Computed values

r2SCAN meta-GGA gives Pa3UN7 (space group Cmcm) an energy above hull of 13 meV/atom, a cohesive energy of 7.17 eV/atom, a density of 10.97 g/cm³ and a formation energy with spin-orbit coupling of -1.928 eV/atom.
r²SCAN+U predicts that SrNiPdO₄ (space group Imma) has a Curie Weiss temperature of 9.5 K.
r²SCAN with HSE06 band edges predicts that interstitial O in K2Zn(H2P2O7)2·2H2O (space group P-1) has a transition level above valence band (-1/-2) of 3.32 eV and a transition level below conduction band (-1/-2) of 3.81 eV.
r2SCAN meta-GGA predicts that Li₄GdOsO₆ (space group C2) has a net moment of 0.0 μB/atom.
r²SCAN+U predicts that the Zn 2p3/2 core level of ZnV2O4 (space group I41/a) has a binding energy from the valence band top of 1023.76 eV.
r²SCAN with spin–orbit coupling predicts that CrTiF₆ (space group I4/mmm) has a magnetic anisotropy constant of 0.62 MJ/m³ and a magnetic anisotropy energy of 0.48 meV per magnetic atom.
r²SCAN with HSE06 band edges predicts that bismuth in contact with β-Ga₂O₃(001) (remark: this method failed its lab check) has an electron barrier of 1.16 eV and a hole barrier of 3.02 eV.
r2SCAN meta-GGA gives CaPd₂Au₃ (space group P6/mmm) (remark: metallic, and in good metals electrons carry most of the heat) a bulk over shear modulus of 2.68, a longitudinal sound speed of 3.90 km/s, a transverse sound speed of 1.95 km/s, a mean sound speed of 2.18 km/s, a Debye temperature of 241 K and a minimum lattice thermal conductivity of 0.60 W/(m K).